Task: estimate the r²SCAN+rVV10 result for CsLuP2Se7 (C2).
Answer: 5p orbital population per Cs atom (occupied states) 6.0, normalized first moment of the occupied Cs 5p projected density of states about the VBM -7.69 eV, 5d orbital population per Lu atom (occupied states) 1.8, 4f orbital population per Lu atom (occupied states) 14, normalized first moment of the occupied Lu 4f projected density of states about the VBM -4.08 eV and 3p orbital population per P atom (occupied states) 2.9

Task: estimate the r²SCAN result for Au5Zn2Al2 (C2/m, monoclinic).
Answer: 5d orbital population per Au atom (occupied states) 9.7, Au 5d-band center vs. EF (occupied states) -5.27 eV, 3d orbital population per Zn atom (occupied states) 10, Zn 3d-band center vs. EF (occupied states) -7.96 eV, 3p orbital population per Al atom (occupied states) 2.7 and Al 3p-band center vs. EF (occupied states) -4.65 eV

Task: estimate the r²SCAN result for Hf4S (P2/c, monoclinic).
Answer: 5d orbital population per Hf atom (occupied states) 3.0, Hf 5d-band center vs. EF (occupied states) -1.97 eV, 3p orbital population per S atom (occupied states) 4.4 and S 3p-band center vs. EF (occupied states) -6.32 eV

Q: What does r²SCAN give for Li7CoN4 (P42/nmc, tetragonal)?
A: The 3d orbital population per Co atom (occupied states) is 7.1, the normalized first moment of the occupied Co 3d projected density of states about the VBM is -3.92 eV, the 2p orbital population per N atom (occupied states) is 4.6 and the normalized first moment of the occupied N 2p projected density of states about the VBM is -3.27 eV.

Q: What does r²SCAN give for CsPO2S (P21/c, monoclinic)?
A: The 5p orbital population per Cs atom (occupied states) is 6.0, the normalized first moment of the occupied Cs 5p projected density of states about the VBM is -6.72 eV, the 3p orbital population per P atom (occupied states) is 1.3, the normalized first moment of the occupied P 3p projected density of states about the VBM is -5.79 eV, the 2p orbital population per O atom (occupied states) is 4.9 and the normalized first moment of the occupied O 2p projected density of states about the VBM is -3.79 eV.

Task: estimate the r²SCAN result for LiCaSnN (I4mm, tetragonal).
Answer: 5s orbital population per Sn atom (occupied states) 1.5, Sn 5s-band center vs. EF (occupied states) -7.24 eV, 5p orbital population per Sn atom (occupied states) 2.7, Sn 5p-band center vs. EF (occupied states) -2.77 eV, 2p orbital population per N atom (occupied states) 4.6 and N 2p-band center vs. EF (occupied states) -2.72 eV

Q: What does r²SCAN give for Mg2In8Ga (P4/mmm)?
A: The 5s orbital population per In atom (occupied states) is 1.3, the In 5s-band center vs. EF (occupied states) is -4.96 eV, the 5p orbital population per In atom (occupied states) is 2.0, the In 5p-band center vs. EF (occupied states) is -3.48 eV, the 4s orbital population per Ga atom (occupied states) is 1.2 and the Ga 4s-band center vs. EF (occupied states) is -5.74 eV.

Q: What does r²SCAN+rVV10 give for hexagonal Bi2Ge2Te5?
A: The 5s orbital population per Te atom (occupied states) is 1.8, the Te 5s-band center vs. EF (occupied states) is -11.77 eV, the 5p orbital population per Te atom (occupied states) is 4.2 and the Te 5p-band center vs. EF (occupied states) is -3.33 eV.

Task: estimate the r²SCAN result for Y3Zn2Ga (P4/mmm, tetragonal).
Answer: 4d orbital population per Y atom (occupied states) 2.4, Y 4d-band center vs. EF (occupied states) -1.80 eV, 3d orbital population per Zn atom (occupied states) 9.9, Zn 3d-band center vs. EF (occupied states) -7.18 eV, 4s orbital population per Ga atom (occupied states) 1.2 and Ga 4s-band center vs. EF (occupied states) -6.32 eV

Task: estimate the r²SCAN result for Ca2PdSi (P21/m, monoclinic).
Answer: 4d orbital population per Pd atom (occupied states) 9.6, Pd 4d-band center vs. EF (occupied states) -3.34 eV, 3p orbital population per Si atom (occupied states) 3.9 and Si 3p-band center vs. EF (occupied states) -2.03 eV

Q: What does r²SCAN give for Mn2Se3 (C2/m)?
A: The 3d orbital population per Mn atom (occupied states) is 5.3, the Mn 3d-band center vs. EF (occupied states) is -3.69 eV, the 4p orbital population per Se atom (occupied states) is 4.7 and the Se 4p-band center vs. EF (occupied states) is -3.24 eV.

Q: What does r²SCAN give for La2Ag4Ga3Sn (P-4m2, tetragonal)?
A: The 5p orbital population per Sn atom (occupied states) is 2.8 and the Sn 5p-band center vs. EF (occupied states) is -2.99 eV.

Q: What does r²SCAN give for MgScAlO4 (R3m, rhombohedral)?
A: The 3d orbital population per Sc atom (occupied states) is 1.2, the normalized first moment of the occupied Sc 3d projected density of states about the VBM is -2.31 eV, the 3p orbital population per Al atom (occupied states) is 0.7, the normalized first moment of the occupied Al 3p projected density of states about the VBM is -3.85 eV, the 2p orbital population per O atom (occupied states) is 5.2 and the normalized first moment of the occupied O 2p projected density of states about the VBM is -2.08 eV.

Task: estimate the r²SCAN+rVV10 result for C16H12N6O2 (P21/c, monoclinic).
Answer: 2p orbital population per C atom (occupied states) 2.7, normalized first moment of the occupied C 2p projected density of states about the VBM -4.78 eV, 1s orbital population per H atom (occupied states) 0.7, normalized first moment of the occupied H 1s projected density of states about the VBM -5.24 eV, 2p orbital population per O atom (occupied states) 4.1 and normalized first moment of the occupied O 2p projected density of states about the VBM -5.58 eV

Task: estimate the r²SCAN result for Ti4Mn2Ga5 (P2/m, monoclinic).
Answer: 3d orbital population per Ti atom (occupied states) 3.0, Ti 3d-band center vs. EF (occupied states) -1.49 eV, 3d orbital population per Mn atom (occupied states) 5.6, Mn 3d-band center vs. EF (occupied states) -3.02 eV, 4s orbital population per Ga atom (occupied states) 1.1 and Ga 4s-band center vs. EF (occupied states) -6.67 eV

Q: What does r²SCAN give for Ce3Tl5 (Cmcm, orthorhombic)?
A: The 6p orbital population per Tl atom (occupied states) is 1.9 and the Tl 6p-band center vs. EF (occupied states) is -1.92 eV.

Task: estimate the r²SCAN result for Ta3VGa2C2 (P3m1, trigonal).
Answer: 4p orbital population per Ga atom (occupied states) 2.2, Ga 4p-band center vs. EF (occupied states) -3.50 eV, 2p orbital population per C atom (occupied states) 3.3 and C 2p-band center vs. EF (occupied states) -5.14 eV

Q: What does r²SCAN give for Na3PaTi2S6 (C2/m, monoclinic)?
A: The 6d orbital population per Pa atom (occupied states) is 2.7, the 5f orbital population per Pa atom (occupied states) is 1.7, the normalized first moment of the occupied Pa 5f projected density of states about the VBM is -2.01 eV, the 3d orbital population per Ti atom (occupied states) is 2.7, the normalized first moment of the occupied Ti 3d projected density of states about the VBM is -2.00 eV and the 3p orbital population per S atom (occupied states) is 4.8.

Q: What does r²SCAN give for AgAl2O2(PO4) (C2/c, monoclinic)?
A: The 4d orbital population per Ag atom (occupied states) is 9.9, the normalized first moment of the occupied Ag 4d projected density of states about the VBM is -1.17 eV, the 3p orbital population per Al atom (occupied states) is 0.7, the normalized first moment of the occupied Al 3p projected density of states about the VBM is -4.71 eV, the 3p orbital population per P atom (occupied states) is 1.1 and the normalized first moment of the occupied P 3p projected density of states about the VBM is -6.51 eV.

Q: What does r²SCAN+rVV10 give for Cs3Sc2CrTe6 (C2/m, monoclinic)?
A: The 5p orbital population per Cs atom (occupied states) is 6.0, the normalized first moment of the occupied Cs 5p projected density of states about the VBM is -9.41 eV, the 3d orbital population per Sc atom (occupied states) is 1.6, the 3d orbital population per Cr atom (occupied states) is 4.8, the normalized first moment of the occupied Cr 3d projected density of states about the VBM is -2.10 eV and the 5s orbital population per Te atom (occupied states) is 1.8.

Task: estimate the r²SCAN result for BaWTeO5F2 (P21/c, monoclinic).
Answer: 5p orbital population per Ba atom (occupied states) 5.9, normalized first moment of the occupied Ba 5p projected density of states about the VBM -10.19 eV, 5d orbital population per W atom (occupied states) 3.1, normalized first moment of the occupied W 5d projected density of states about the VBM -4.15 eV, 5s orbital population per Te atom (occupied states) 1.4 and normalized first moment of the occupied Te 5s projected density of states about the VBM -7.83 eV

Q: What does r²SCAN give for Nb8Ir (Fmmm, orthorhombic)?
A: The 4d orbital population per Nb atom (occupied states) is 4.2, the Nb 4d-band center vs. EF (occupied states) is -1.86 eV, the 5d orbital population per Ir atom (occupied states) is 7.7 and the Ir 5d-band center vs. EF (occupied states) is -3.60 eV.

Q: What does r²SCAN give for SrPdN (P42/mmc, tetragonal)?
A: The 4d orbital population per Pd atom (occupied states) is 8.9, the Pd 4d-band center vs. EF (occupied states) is -3.37 eV, the 2p orbital population per N atom (occupied states) is 4.4 and the N 2p-band center vs. EF (occupied states) is -3.52 eV.

Q: What does r²SCAN+rVV10 give for W3MoTe2Se6 (P-6m2, hexagonal)?
A: The 5d orbital population per W atom (occupied states) is 5.0, the normalized first moment of the occupied W 5d projected density of states about the VBM is -3.42 eV, the 4d orbital population per Mo atom (occupied states) is 5.5, the normalized first moment of the occupied Mo 4d projected density of states about the VBM is -2.35 eV, the 5s orbital population per Te atom (occupied states) is 1.8 and the normalized first moment of the occupied Te 5s projected density of states about the VBM is -11.39 eV.

Q: What does r²SCAN give for VRu4Ga3 (I4/mmm)?
A: The 4p orbital population per Ga atom (occupied states) is 2.1 and the Ga 4p-band center vs. EF (occupied states) is -3.85 eV.

Task: estimate the r²SCAN result for Sc3CrPd12 (P4/mmm, tetragonal).
Answer: 3d orbital population per Sc atom (occupied states) 1.7, Sc 3d-band center vs. EF (occupied states) -2.67 eV, 3d orbital population per Cr atom (occupied states) 4.8, Cr 3d-band center vs. EF (occupied states) -1.77 eV, 4d orbital population per Pd atom (occupied states) 9.3 and Pd 4d-band center vs. EF (occupied states) -2.77 eV

Q: What does r²SCAN give for Zr4In2CO (P-3m1, trigonal)?
A: The 2p orbital population per C atom (occupied states) is 3.2, the C 2p-band center vs. EF (occupied states) is -3.34 eV, the 2p orbital population per O atom (occupied states) is 4.8 and the O 2p-band center vs. EF (occupied states) is -7.52 eV.

Task: estimate the r²SCAN+U result for Ca2CoIrO6 (P-1, triclinic).
Answer: 3d orbital population per Co atom (occupied states) 7.1, normalized first moment of the occupied Co 3d projected density of states about the VBM -2.87 eV, 5d orbital population per Ir atom (occupied states) 6.1, normalized first moment of the occupied Ir 5d projected density of states about the VBM -5.18 eV, 2p orbital population per O atom (occupied states) 5.1 and normalized first moment of the occupied O 2p projected density of states about the VBM -3.15 eV

Q: What does r²SCAN give for Sr6CdHf(BO3)6 (R-3, rhombohedral)?
A: The 4d orbital population per Cd atom (occupied states) is 9.9, the normalized first moment of the occupied Cd 4d projected density of states about the VBM is -5.99 eV, the 5d orbital population per Hf atom (occupied states) is 1.8, the normalized first moment of the occupied Hf 5d projected density of states about the VBM is -4.07 eV, the 2p orbital population per B atom (occupied states) is 1.0 and the normalized first moment of the occupied B 2p projected density of states about the VBM is -4.06 eV.

Task: estimate the r²SCAN result for LaRhAu2 (C2/c, monoclinic).
Answer: 5d orbital population per La atom (occupied states) 2.1, La 5d-band center vs. EF (occupied states) -2.92 eV, 4f orbital population per La atom (occupied states) 0.2, La 4f-band center vs. EF (occupied states) -2.19 eV, 4d orbital population per Rh atom (occupied states) 8.4 and Rh 4d-band center vs. EF (occupied states) -2.06 eV

Q: What does r²SCAN give for Ba2Ta15O32 (R-3, rhombohedral)?
A: The 5p orbital population per Ba atom (occupied states) is 5.9, the Ba 5p-band center vs. EF (occupied states) is -14.44 eV, the 5d orbital population per Ta atom (occupied states) is 2.7, the Ta 5d-band center vs. EF (occupied states) is -6.00 eV, the 2p orbital population per O atom (occupied states) is 4.9 and the O 2p-band center vs. EF (occupied states) is -6.37 eV.

Q: What does r²SCAN give for Ra3Sc2UO9 (P-3m1, trigonal)?
A: The 3d orbital population per Sc atom (occupied states) is 1.2, the normalized first moment of the occupied Sc 3d projected density of states about the VBM is -2.05 eV, the 6d orbital population per U atom (occupied states) is 1.9, the normalized first moment of the occupied U 6d projected density of states about the VBM is -3.31 eV, the 5f orbital population per U atom (occupied states) is 2.5 and the normalized first moment of the occupied U 5f projected density of states about the VBM is -2.08 eV.